First-principles data

Within r2SCAN meta-GGA, TiGeO3 (space group R-3) is found to have a conventional cell volume (hexagonal axes) of 438.3 Å³ and a number of atoms in the cell of 30. Within HSE06+D3, Ge3C6O6N2H14 (space group P21212) is found to have a conventional cell volume (Z = 2) of 574.7 Å³ and a volume per atom of 9.270 Å³. VPt2SSe5 (space group P3m1) was studied in rev-vdW-DF2, where its conventional cell volume (Z = 1) equals 183.4 Å³. Within r2SCAN meta-GGA, Ru4C (space group P-3m1) is found to have a conventional cell volume (20 atoms) of 240.4 Å³ and a volume per atom of 12.02 Å³. Within rVV10, CNH6F (space group R3m) is found to have a conventional cell volume (hexagonal axes, 27 atoms) of 225.1 Å³. AlB2-type MgB2 (space group P6/mmm) was studied in GGA-PBEsol, where its conventional cell volume (Z = 1) equals 28.44 Å³. Within GGA-PBE, NaLuTe2 (space group R-3m) is found to have a conventional cell volume (hexagonal axes) of 373.7 Å³ and a number of formula units Z of 3. ZrPtGe (space group F-43m) was studied in MACE-MPA-0 (machine-learned potential), where its conventional cell volume equals 237.8 Å³, its number of atoms in the cell equals 12 and its volume per atom equals 19.82 Å³.